compound & symmetry & functional & result \\
\hline
Sr$_{2}$CaF$_{6}$ & I4/mmm & r²SCAN & cell volume V (Z = 2) 274.5 Å³ \\
Ra2LaSbO6 & Fm-3m & r²SCAN & cell volume V (40 atoms) 667.6 Å³; volume per atom 16.69 Å³ \\
V & Pm-3n & r²SCAN & cell volume V (8 atoms) 108.2 Å³; volume per atom 13.52 Å³ \\
YO & F-43m & CHGNet 0.3.0 (machine-learned potential) & cell volume V (8 atoms) 144.6 Å³ \\
RuPt2PdSi4 & Pm & DFT-LDA & cell volume V (Z = 1) 114.1 Å³ \\
HfTi$_{2}$Ni$_{9}$ & P6$_{3}$/mmc & r²SCAN & cell volume V 283.0 Å³; number of formula units Z 2 \\
C15 ZrV$_{2}$ & Fd-3m & r²SCAN & cell volume V 408.5 Å³; number of formula units Z 8 \\
Zr$_{2}$TiS$_{4}$Se$_{2}$ & P3m1 & rev-vdW-DF2 & cell volume V (9 atoms) 198.8 Å³; volume per atom 22.08 Å³ \\
Ca$_{4}$La$_{4}$IrRu & I4/mmm & GGA-PBEsol & cell volume V 698.1 Å³; number of atoms in the cell 20; volume per atom 34.91 Å³ \\
Ti$_{7}$C & P-3m1 & r²SCAN & cell volume V 127.1 Å³; number of atoms in the cell 8 \\
K2Ca(SO4)2·H2O & P21/m & r²SCAN & cell volume V 419.2 Å³; number of atoms in the cell 32; volume per atom 13.10 Å³ \\
NiAlAsSe & P4/nmm & r2SCAN+rVV10 & cell volume V 143.4 Å³; number of atoms in the cell 8 \\
Ge2N2O & Cmc21 & GGA-PBE & cell volume V (20 atoms) 285.8 Å³ \\
PbWO$_{5}$ & Pc & PET-MAD-S 1.6 (machine-learned potential) & cell volume V 192.5 Å³; number of atoms in the cell 14; volume per atom 13.75 Å³ \\
CrNi$_{5}$ & Cmmm & MACE-MPA-0 (machine-learned potential) & cell volume V 132.7 Å³; number of formula units Z 2; volume per atom 11.06 Å³ \\
MgZnF$_{4}$ & Cmmm & r²SCAN & cell volume V (12 atoms) 134.4 Å³ \\